Simulation summary

compound, symmetry, functional, result
hcp Tl, -, DFT-LDA, unit cell volume 55.76 Å³; number of atoms in the cell 2
Ga3AlN4, Pmn21, r2SCAN meta-GGA, unit cell volume (16 atoms) 178.1 Å³; volume per atom 11.13 Å³
simple cubic Sn, -, DFT-LDA, unit cell volume 26.97 Å³; number of atoms in the cell 1; volume per atom 26.97 Å³
Ca₂MnNi₄As₃, "P4̄m2, tetragonal", r2SCAN meta-GGA, unit cell volume (10 atoms) 159.5 Å³
SiAs, "P3̄m1, trigonal", r²SCAN+D4, unit cell volume (4 atoms) 92.08 Å³; volume per atom 23.02 Å³
Cs₃Cu₆Ti₂ReTe₄Se₈, "P1, triclinic", r²SCANh, unit cell volume (24 atoms) 766.3 Å³; volume per atom 31.93 Å³
In5As4Sb, Imm2, GFN1-xTB (tight binding), unit cell volume 585.7 Å³; number of formula units Z 2
Sr3GaGe3, Imm2, r2SCAN meta-GGA, unit cell volume (14 atoms) 381.4 Å³
Pb2SnCd2Se5, R3m, PW91, "unit cell volume (hexagonal axes, Z = 3) 807.1 Å³"
CaNiF6, R-3, r²SCAN+U, unit cell volume (hexagonal axes) 306.7 Å³; number of formula units Z 3
CrCu3, I4/mmm, PET-OMat-S (machine-learned potential), unit cell volume (8 atoms) 100.9 Å³
NiAs-type IrSn, P63/mmc, DFT-LDA, unit cell volume 75.68 Å³; number of formula units Z 2; volume per atom 18.92 Å³